With r²SCAN, we obtain for Y$_{13}$Mg$_{2}$ in P$\bar{1}$, No. 2 a conventional cell volume of 480.5 Å³ and a number of formula units Z of 1. With DFT-LDA, we obtain for PtPdSe$_{2}$S$_{2}$ in P2$_{1}$/c, No. 14 a volume of the unit cell (12 atoms) of 238.1 Å³. Calculations on HfIrSi$_{2}$ in Pmn2$_{1}$, No. 31 with GGA-PBEsol yield a unit cell volume (Z = 2) of 119.7 Å³ and a volume per atom of 14.96 Å³. Calculations on FeSi2 in Fm-3m with r²SCAN yield a volume of the conventional unit cell (12 atoms) of 152.6 Å³ and a volume per atom of 12.71 Å³. With r²SCAN, we obtain for FeO$_{2}$ in P4$_{2}$/mnm, No. 136 a unit-cell volume (Z = 2) of 59.10 Å³. With HSE, we obtain for SrTa2O6 in Pnma a unit cell volume of 474.8 Å³ and a number of atoms in the cell of 36. With DFT-LDA, we obtain for In$_{3}$GaSe$_{4}$ in I$\bar{4}$2m, No. 121 a unit cell volume of 396.6 Å³ and a number of formula units Z of 2. Calculations on SnGeSiN$_{4}$ in Pm, No. 6 with GGA-PBEsol yield a unit cell volume (14 atoms) of 176.6 Å³. With EAM (force field), we obtain for TiW in Cmme a cell volume V (8 atoms) of 133.7 Å³. With GGA-PBEsol, we obtain for Ni2In3Al in Cmmm a unit cell volume of 435.5 Å³, a number of formula units Z of 4 and a volume per atom of 18.15 Å³. With r²SCAN, we obtain for Li2Rh in P63/mmc a unit cell volume of 87.24 Å³ and a number of formula units Z of 2. Calculations on Zn$_{3}$GaS$_{4}$Br in I$\bar{4}$, No. 82 with r²SCAN+rVV10 yield a unit cell volume (Z = 8) of 1535 Å³. Calculations on YHfCoNi in Pmc2$_{1}$, No. 26 with GGA-PBEsol yield a volume of the unit cell of 136.0 Å³, a number of formula units Z of 2 and a volume per atom of 17.00 Å³. Calculations on C4H4Li2O6 in C2 with r²SCAN+rVV10 yield a unit cell volume (Z = 4) of 573.4 Å³. With GGA-PBEsol, we obtain for Zr2NbRh in P4/mmm a volume of the unit cell of 73.26 Å³, a number of atoms in the cell of 4 and a volume per atom of 18.31 Å³. Calculations on GaAlP$_{2}$ in P3m1, No. 156 with WC yield a volume of the unit cell of 81.73 Å³ and a number of formula units Z of 1. With r²SCAN+rVV10, we obtain for BiGaTeO$_{6}$ in P$\bar{3}$1c, No. 163 a conventional cell volume (Z = 2) of 229.1 Å³ and a volume per atom of 12.73 Å³. Calculations on MoPt$_{2}$ in C2/m, No. 12 with r²SCAN yield a unit cell volume (6 atoms) of 90.92 Å³. With DFT-LDA, we obtain for ZrSSe in P3m1, No. 156 a unit-cell volume (3 atoms) of 66.84 Å³. With PET-MAD-S 1.6 (machine-learned potential), we obtain for WV$_{2}$Ge$_{2}$Si$_{4}$ in C2/m, No. 12 a unit cell volume (18 atoms) of 240.0 Å³. Calculations on RbHI2 in I4/mcm with MACE-MPA-0 (machine-learned potential) yield a unit cell volume of 632.9 Å³, a number of atoms in the cell of 16 and a volume per atom of 39.55 Å³. Calculations on PbIrPAs in P3m1, No. 156 with GGA-PBEsol yield a unit-cell volume of 94.91 Å³ and a number of atoms in the cell of 4. Calculations on Zn$_{2}$STe in R3m, No. 160 with MACE-MPA-0 (machine-learned potential) yield a unit cell volume (hexagonal axes) of 296.4 Å³ and a number of formula units Z of 3. With r²SCAN, we obtain for Sc$_{2}$AsSb in R$\bar{3}$m, No. 166 a conventional cell volume (hexagonal axes) of 275.3 Å³ and a number of formula units Z of 3. With r²SCAN, we obtain for Li$_{2}$BaCaH$_{6}$ in I$\bar{4}$2m, No. 121 a volume of the unit cell of 228.2 Å³ and a number of atoms in the cell of 20. With r²SCAN, we obtain for BaPd$_{2}$Si$_{2}$ in I4/mmm, No. 139 a volume of the conventional unit cell (Z = 2) of 216.8 Å³. With GGA-PBE, we obtain for Zr$_{3}$WO$_{8}$ in P1, No. 1 a unit cell volume of 139.6 Å³, a number of atoms in the cell of 12 and a volume per atom of 11.63 Å³. Calculations on NaLaTa$_{2}$O$_{7}$ in P4/mmm, No. 123 with GGA-PBEsol yield a volume of the conventional unit cell of 163.2 Å³ and a number of formula units Z of 1. Calculations on Sn$_{3}$CdMgSe$_{5}$ in Cm, No. 8 with DFT-LDA yield a conventional cell volume (Z = 2) of 481.2 Å³. Calculations on CaGe2B6 in R3m with r²SCAN yield a cell volume V (hexagonal axes) of 362.3 Å³ and a number of atoms in the cell of 27. With PET-MAD-S 1.6 (machine-learned potential), we obtain for SrPtAl$_{6}$ in P4/mmm, No. 123 a unit-cell volume (Z = 1) of 159.7 Å³ and a volume per atom of 19.97 Å³. With r²SCAN+rVV10, we obtain for Bi2TeS5 in Cmcm a unit-cell volume of 976.0 Å³ and a number of formula units Z of 4.